First-principles data

According to r²SCAN, triclinic Sc$_4$Hf$_3$O$_{12}$ (space group P$\bar{1}$, No. 2) has a computed smallest direct band-gap energy E$_g$,dir of 4.85 eV.

At the PBEsol level, tetragonal Ca$_2$NiLi$_3$Ga$_4$ (space group P$\bar{4}$m2, No. 115) shows a formation energy per atom of -0.3 eV per atom.

According to r²SCAN+rVV10, Sc4Te5Se (space group C2/m) (at 300 K) has a κ$_L$ ∥ a (within one 100 nm grain) of 1.5 W/(m K), a grain-interior phonon thermal conductivity parallel to b at 100 nm grain size of 3.0 W/(m K) and a grain-interior phonon thermal conductivity parallel to c at 100 nm grain size of 1.1 W/(m K).

At the r²SCAN level, TiTaMnRu (space group F-43m) shows an interband part of Im ε(ω) at a photon energy of 0.5 eV of 24, an interband part of Im ε(ω) at a photon energy of 0.75 eV of 10, an interband part of Im ε(ω) at a photon energy of 1 eV of 13, an interband part of Im ε(ω) at a photon energy of 1.25 eV of 17, an interband part of Im ε(ω) at a photon energy of 1.5 eV of 25 and an interband part of Im ε(ω) at a photon energy of 2 eV of 39.

According to r²SCAN with HSE06 band edges, substitutional N on the O site (NO) in triclinic Li$_8$Nb$_2$O$_9$ (space group P$\bar{1}$, No. 2) (2i site at (0.1, 0.38, 0.66), under the growth conditions most favorable for the defect) (remark: further charges may be stable) has a formation energy at the VBM for charge state +3 of -2.62 eV, a formation energy at the VBM for charge state +2 of -1.47 eV, a formation energy at the VBM for charge state +1 of 0.65 eV, a formation energy at the VBM for charge state 0 of 2.25 eV and a formation energy at the VBM for charge state -1 of 4.25 eV.

At the r²SCAN+U level, monoclinic Ag$_3$MnF$_6$ (space group P2$_1$/c, No. 14) shows a magnetic polarization J of 0.34 T.

At the PBEsol level, tetragonal Li$_4$RhO$_4$ (space group I4/m, No. 87) (remark: without LO-TO splitting) shows a highest-frequency Γ mode without LO–TO splitting of 662 cm^-1.

At the r²SCAN level, monoclinic ZrAu$_6$In (space group C2/m, No. 12) shows an average partial charge on zirconium by Bader partitioning of 1.88 e, an average partial charge on gold by Bader partitioning of -0.46 e and an average partial charge on indium by Bader partitioning of 0.87 e.

According to HSE06+SOC, In0.8125Al0.1875As0.625P0.375/In0.375Ga0.625As on InP(001) has an E$_c$(In$_{0.375}$Ga$_{0.625}$As) - E$_c$(In$_{0.8125}$Al$_{0.1875}$As$_{0.625}$P$_{0.375}$) of -0.257 eV, an E$_v$(In$_{0.8125}$Al$_{0.1875}$As$_{0.625}$P$_{0.375}$) - E$_v$(In$_{0.375}$Ga$_{0.625}$As) of -0.249 eV, a computed energy gap of In$_{0.8125}$Al$_{0.1875}$As$_{0.625}$P$_{0.375}$ of 1.108 eV and a computed energy gap of In$_{0.375}$Ga$_{0.625}$As of 0.602 eV.

According to r²SCAN+U, rhombohedral ordered NiSn$_{0.9375}$Si$_{0.0625}$O$_3$ (space group R3, No. 146) has a volume of 11 A^3/atom.

At the PBEsol level, hexagonal Ni$_2$AsS (space group P$\bar{6}$m2, No. 187) shows a ρ of 6.97 g/cc, a formation energy ΔE$_{cp}$ relative to the most competing phases of 78 meV/atom and a DOS at the Fermi level of 0.68 per eV per atom.

At the r²SCAN level, HoCu2Ge2 (space group I4/mmm) shows an average partial charge on holmium by Bader partitioning of 1.63 e, an average partial charge on copper by Bader partitioning of -0.15 e and an average partial charge on germanium by Bader partitioning of -0.67 e.

At the r²SCAN level, monoclinic Zr$_4$Ti$_3$Co$_2$ (space group C2/m, No. 12) shows an interband part of Im ε(ω) at a photon energy of 0.5 eV of 98, an interband part of Im ε(ω) at a photon energy of 0.75 eV of 57, an interband part of Im ε(ω) at a photon energy of 1 eV of 41, an interband part of Im ε(ω) at a photon energy of 1.25 eV of 35, an interband part of Im ε(ω) at a photon energy of 1.5 eV of 32 and an interband part of Im ε(ω) at a photon energy of 2 eV of 25.

At the HSE06 level, H in an interstitial position (H$_\text{i}$) in monoclinic ordered AgGaSe$_{0.5}$S$_{1.5}$ (space group C2, No. 5) shows an ε(+1/-1) − E$_v$ of 1.77 eV and an E$_c$ − ε(+1/-1) of 0.26 eV.

At the r²SCAN level, amorphous Si91Y9 oxide (remark: a learned potential made the glass) shows a formation energy per atom of -2.974 eV per atom.

According to r²SCAN, orthorhombic Ba$_4$AlSn$_3$ (space group Pmm2, No. 25) has a product of resistivity and electron mean free path along the least favourable axis of 702 ×10⁻¹⁶ Ω m² and a transport spin polarization P$_t$ of 5 %.

According to r²SCAN+rVV10, monoclinic Tl$_4$BiBr$_7$ (space group C2/m, No. 12) has an average partial charge on thallium by Bader partitioning of 0.68 e, an average partial charge on bismuth by Bader partitioning of 1.51 e and an average partial charge on bromine by Bader partitioning of -0.61 e.

At the r²SCAN+U level, orthorhombic ZnMnO(AsO$_4$) (space group Pnma, No. 62) shows a ratio of bulk to shear moduli (K/G) of 2.37, a longitudinal sound velocity of 4.85 km/s, a transverse acoustic velocity of 2.52 km/s, an average sound velocity of 2.82 km/s, a Debye temperature of 360 K and a minimum lattice thermal conductivity κ$_{min}$ of 1.0 W/(m K).

At the r²SCAN+rVV10 level, the CdSe(11$\bar{2}$0) (P6$_3$mc)/YTaO$_4$(010) (P2/c) interface shows an interface separation energy of 0.54 J/m², a shortest interatomic distance across the interface of 2.35 angstrom and an interface dipole of 0.20 eV.

At the r²SCAN level, triclinic Y$_{12}$SnSi$_4$S$_{28}$ (space group P1, No. 1) shows an electron effective mass of 3.40 m₀.

According to r²SCAN, tetragonal TiFe$_2$Zn (space group P4/mmm, No. 123) has a mean ε2 over 800–2500 nm (interband only, no Drude term) of 37.

According to HSE06+SOC, free carriers (electrons) in tetragonal copper magnesium tin selenide (space group P$\bar{4}$2m, No. 111) has a thermopower at 300 K for a doping level of 1e+18 cm⁻³ of -290 μV/K, a thermopower at 300 K for a doping level of 1e+19 cm⁻³ of -120 μV/K and a thermopower at 300 K for a doping level of 1e+20 cm⁻³ of -41 μV/K.

According to r²SCAN, the vacancy–P complex (VHf–PSi) in hafnon (hafnium silicate) (remark: P_Si–v_Hf can rearrange into a lower defect; v_Hf(-4) may not be converged) has an E$_{bind}$ (P$_\text{Si}^{•}$ + V$_\text{Hf}$′′′′ ⇌ (P$_\text{Si}$–V$_\text{Hf}$)′′′, > 0 is attractive) of 1.68 eV.

At the r²SCAN level, orthorhombic Hf$_3$Zr$_2$In (space group Cmmm, No. 65) shows a Hf 5d projected DOS at the Fermi level (states/eV per Hf atom) of 1.11, a Zr 4d projected DOS at the Fermi level (states/eV per Zr atom) of 1.07, an In 5s projected DOS at the Fermi level (states/eV per In atom) of 0.014 and an In 5p projected DOS at the Fermi level (states/eV per In atom) of 0.29.

At the r²SCAN level, tetragonal Ba$_2$In$_7$Ge (space group P$\bar{4}$m2, No. 115) shows an interband part of Im ε(ω) at a photon energy of 3 eV of 14 and an interband part of Im ε(ω) at a photon energy of 5 eV of 4.2.

At the HSE06 level, trigonal CsVIO$_6$ (space group P312, No. 149) shows a computed smallest direct band-gap energy E$_g$,dir of 3.08 eV and a bandgap calculated with spin–orbit coupling (SOC) of 2.95 eV.

At the PET-OMAD-S (machine-learned potential) level, hexagonal ZrCuSn (space group P6$_3$mc, No. 186) (remark: without LO-TO splitting) shows a highest-frequency Γ mode without LO–TO splitting of 216 cm^-1.

According to r²SCAN, tetragonal Ca$_4$SiP$_4$ (space group P4$_2$/nmc, No. 137) (evaluated at temperature T = 300 K) has a κ$_{lat}$ of 4.8 W/(m K), a monoisotopic lattice thermal conductivity of 4.8 W/(m K), a κ$_{lat}$ (grain size 100 nm) of 3.0 W/(m K), a phonon thermal diffusivity of 3.0 mm²/s, an isochoric heat capacity Cv of 1.61 MJ/(m³ K) and a heat-capacity-weighted anharmonic phonon linewidth as a percentage of frequency of 1.5.

At the r²SCAN level, monoclinic K$_2$LaBiTe$_4$ (space group P2/m, No. 10) shows a mean K-site bond distance (CN = 6) of 3.554 angstrom.

According to r²SCAN+SOC, triclinic C$_9$H$_{11}$Cd$_2$NO$_{13}$ (space group P$\bar{1}$, No. 2) has a SOC-corrected r2SCAN band gap of 3.29 eV.

According to HSE06, orthorhombic Ga$_2$AlP$_2$Sb (space group Imm2, No. 44) has a volume of 23 A^3/atom.

At the r²SCAN and r²SCAN+rVV10 level, orthorhombic Ba$_3$ThSe$_7$ (space group Imm2, No. 44) shows a maximum polar-mode LO frequency ω$_{LO}$ of 275 cm^-1.